Simulation summary

| Formula | Symmetry | System | Method | Remark | Result |
|---|---|---|---|---|---|
| Ba3Tb2O5Cl2 | I4/mmm, tetragonal | lutetium on the terbium site, sublattice concentration 1/4 | DFT-PBEsol | doubtful: the run may have ended in a false, metastable or unconverged electronic or spin state | largest spin moment on one atom 5.779 μB |
| Al4C2SeS | I-4, tetragonal | magnesium on the aluminum site, at the allowed chemical potentials that minimize its formation energy | r2SCAN with HSE06 band edges | - | formation energy with Fermi level at valence band top (charge 0) 2.74 eV; formation energy with Fermi level at valence band top (charge -1) 3.72 eV |
| SrRuZnGa2 | P4/mmm, tetragonal | - | DFT-r2SCAN | - | field gradient Vzz (Sr) 0.55 ×10²¹ V/m²; field gradient's asymmetry (Sr) 0.00; quadrupole coupling size (Sr) 4.04 MHz; highest NQR line (Sr) 0.674 MHz; field gradient Vzz (Ru) -0.89 ×10²¹ V/m²; field gradient's asymmetry (Ru) 0.00 |
| Ca3Zn2Al4(100) surface | C2/m, monoclinic | Ca termination above Al and, on the other side, Zn termination above Al | DFT-r2SCAN | - | mean surface energy 0.89 J/m²; mean tensile surface stress averaged over directions 0.3 N/m |